Calculated properties

| Crystal | Space group | Case | Method | Remark | Result | lab value |
|---|---|---|---|---|---|---|
| Zr3Ti3SiAs2 | P-62m | - | DFT-r2SCAN | - | EFG V_zz (Zr) -6.96 ×10²¹ V/m²; η of the EFG at Zr 0.12; Zr quadrupolar coupling constant C_Q (absolute value) 29.6 MHz; highest zero-field quadrupole resonance frequency of the Zr nuclei 8.86 MHz; EFG V_zz (Ti) 0.59 ×10²¹ V/m²; η of the EFG at Ti 0.63 | - |
| monoclinic Ca2(O2)F2 | C2/m, monoclinic | - | DFT-r2SCAN | - | O quadrupolar coupling constant C_Q (absolute value) 18.6 MHz; highest zero-field quadrupole resonance frequency of the O nuclei 5.59 MHz; EFG V_zz (F) -1.31 ×10²¹ V/m²; η of the EFG at F 0.70 | - |
| orthorhombic bismuth selenide | Pnma, orthorhombic | - | r2SCAN+SOC | The undoped crystal's own electrons and holes change the coefficient by 10 μV/K or more up to 10¹⁸ per cm³ at 600 K and up to 10¹⁹ at 900 K, and the second set's often at heavier doping and lower temperature too. Those values, of which some even have their sign reversed, hang on the gap, and on giving electrons and holes the same relaxation time. r2SCAN usually makes a gap too narrow. HSE06 gives these bands a gap of 0.99 eV | intrinsic Seebeck coefficient at 600 K with DOS scattering -544 μV K⁻¹; intrinsic Seebeck coefficient at 900 K with DOS scattering -374 μV K⁻¹ | - |
| tetragonal perovskite SRO | I4/mcm, tetragonal | - | DFT-r2SCAN | - | total magnetic moment per atom 0.40 Bohr magnetons per atom | SrRuO3 (orthorhombic): saturation moment per atom = 0.28 μB (low temperature) |
| KNaLaNbO5 | P4/nmm | - | DD-r2SCANH with spin-orbit coupling | - | lowest direct band-to-band transition energy minus band gap in DD-r2SCANH 0.06 eV | - |
| orthorhombic MgRh2Ir | Cmmm, orthorhombic | - | DFT-r2SCAN | - | spectral width of the indefinite-permittivity range 0.00 eV; mean imaginary part of the interband dielectric function from 800 to 2500 nm 64 | - |
| trigonal CaAl2Ge2O8 | P-3, trigonal | - | DFT-r2SCAN | - | effective hole mass parallel to the ab plane 7.4 mₑ | - |
| Ruddlesden-Popper distrontium iridium tetroxide | - | neutral vacancy on the Sr sublattice, Sr-rich conditions | DFT-r2SCAN | - | energy of formation 5.89 eV | - |
| monoclinic NbAs2 (001)/orthorhombic Ag3PS4 (010) interface | - | - | r2SCAN+rVV10 | - | minimum interfacial distance 2.33 Å; interface dipole potential -0.802 eV | - |
| tetragonal Fe6GaSi(101) | P4/mmm, tetragonal | top layer a half layer of Fe, then 2 Fe and GaSi | DFT-r2SCAN | - | local moment on the iron atoms nearest the surface 2.85 Bohr magnetons | - |
| orthorhombic W5RhIr6 | Immm, orthorhombic | 193Ir Mössbauer effect | DFT-r2SCAN | - | average isomer shift relative to Ir metal 0.73 mm/s | - |
| orthorhombic diiron silicide | Cmcm, orthorhombic | - | DFT-r2SCAN | - | ρλ along the worst axis 8.91 ×10⁻¹⁶ Ω m²; charge-current spin polarization P_j 46 % | - |
| MnFeO2 | P4/mmm | - | rVV10 | - | total magnetic moment per atom 1.70 Bohr magnetons per atom | - |
| cubic Ti3Sn | Pm-3m, cubic | (001) in-plane biaxial strain of +1.6%, no out-of-plane cell relaxation | DFT-HSE06 | - | density of states within about 0.2 eV of the Fermi energy 0.801 states/eV per atom; average Fermi velocity 2.481 10⁵ m/s; E(ε) − E(0) 7.210 meV/atom; ⟨σ_∥⟩ (tension positive) 3.914 GPa | - |
| Ag2BeSnSe4 | I-42m | temperature: 100, grain: 2 | r2SCAN+rVV10 | - | highest principal lattice thermal conductivity (LTC) at 100 K from an r2SCAN phonon BTE calculation 3.52 W m⁻¹ K⁻¹; mean κ_lat at 100 K with no phonon–isotope scattering (r2SCAN phonon BTE) 3.17 W m⁻¹ K⁻¹; 4ph scattering rate Γ_4ph normalised by the total rate for heat-carrying modes at 100 K (BTE with r2SCAN force constants) 12.0 %; phonon mean free path at 50% cumulative lattice thermal conductivity at 100 K (BTE, r2SCAN) 30.8 nm; lattice contribution to the thermal conductivity along a at 100 K (Boltzmann transport, r2SCAN functional) 3.52 W m⁻¹ K⁻¹; BTE-calculated b-direction phonon thermal conductivity κ_ph at 100 K in r2SCAN 3.52 W m⁻¹ K⁻¹ | - |
| Pd3Te | I4/mmm | - | DFT-r2SCAN | - | formation energy from the elements -0.19 eV atom⁻¹ | - |
| cubic Sc2ZnIn | Fm-3m, cubic | - | DFT-HSE06 | without LO-TO splitting | ω_max(Γ) 213 cm-1 | - |
| orthorhombic MgPdIn2 | Cmcm, orthorhombic | - | DFT-r2SCAN | - | intraband plasma frequency 5.93 eV; Fermi velocity v_F (rms) 9.94 ×10⁵ m/s; ρλ 14.5 ×10⁻¹⁶ Ω m²; smallest intraband plasma frequency 5.71 eV; largest principal plasma frequency 6.10 eV; product of bulk resistivity and mean free path (ρ_0λ) along the optimal axis 14.1 ×10⁻¹⁶ Ω m² | - |
| Pm-3n Cr3Si(100) on Pa-3 ZnSe2(100) | - | - | r2SCAN+rVV10 | this method failed a lab check: work of separation | W_sep 3.22 J/m² | - |
| tetragonal Ag4Zn4Al | I4/mmm, tetragonal | - | DFT-r2SCAN | - | elastic constant C11 153 GPa; elastic constant C12 68.0 GPa; elastic constant C13 100 GPa; elastic constant C33 112 GPa; elastic constant C44 61.7 GPa; elastic constant C66 30.8 GPa | - |
| tetragonal Ca4Mg3Ag | P4/mmm, tetragonal | - | DFT-r2SCAN | - | Ca 3d projected DOS at the Fermi level (states/eV per Ca atom) 0.84; Ag 4d projected DOS at the Fermi level (states/eV per Ag atom) 0.026 | - |
| cubic boron phosphide | - | - | DFT-r2SCAN | - | maximum phonon frequency 822 cm-1; frequency of the uppermost LO branch as q → 0 822 cm-1; arithmetic mean of the phonon frequencies 551 cm-1; θ_D (from mean phonon frequency) 1057 K; largest phonon DOS gap 133 cm-1; zero-point energy 102.5 meV/atom | zone-centre LO phonon = 25 THz, Debye temperature = 985 K |
| Sn2Se3 | Pnma | - | HSE06+D3 | - | formation energy from the elements -0.46 eV atom⁻¹ | - |
| monoclinic Y2Hf2N3(100) | C2/m, monoclinic | top layer a half layer of N, then Y | DFT-r2SCAN | - | average surface stress (f_xx + f_yy)/2 (positive in tension) -0.9 N/m | - |
| tetragonal MgZnGeO4 | P4122, tetragonal | - | DFT-r2SCAN | without LO-TO splitting | ω_max(Γ) 730 cm-1 | - |
| Mn5Co6Ga | Cmmm | - | r2SCAN+SOC | - | spin part of the magnetisation 1.70 T | - |
| triclinic NaPuSn2Br8 | P-1, triclinic | - | r2SCAN+rVV10 | - | energy above the hull (EAH) 47 meV/atom; E_coh 3.28 eV atom⁻¹; D_calc 4.70 g cm⁻³; E_form (SOC) -1.296 eV atom⁻¹ | - |
| tetragonal SrCa2NAs | P4/mmm, tetragonal | - | GAM | - | polycrystalline shear modulus in the Voigt-Reuss-Hill approximation 41.44 GPa; Young's modulus E in the Hill approximation 96.64 GPa; elastic stiffness constant C11 109.9 GPa; elastic stiffness constant C12 23.61 GPa; elastic stiffness constant C13 17.07 GPa; elastic stiffness constant C33 99.73 GPa | - |
| rhombohedral YCuZn6 | R-3m, rhombohedral | - | DFT-r2SCAN | - | formation energy from the elements -0.20 eV atom⁻¹ | - |
| monoclinic Sr3Au4P2 | C2/m, monoclinic | - | DFT-r2SCAN | - | EFG V_zz (P) -5.69 ×10²¹ V/m²; η of the EFG at P 0.26 | - |
| tetragonal HfNiCuSi2 | I-4m2, tetragonal | - | PBEsol+SOC | - | ħΩ_p 4.4 eV; v_F,rms 0.61 ×10⁶ m/s; N(E_F) for both spins 0.27 per eV per atom; total e–ph coupling constant 0.19; transport e-ph coupling strength (λ_tr) 0.20; phonon energy ħω where cumulative λ_tr(ω) reaches λ_tr/2 17 meV | - |
| tetragonal LaCu2ScO2Se2 | P4mm, tetragonal | - | DFT-r2SCAN | signs depend on the cell's orientation | second-order non-linear optical coefficient d31 -27.9 pm/V; second-order non-linear optical coefficient d33 -4.48 pm/V | - |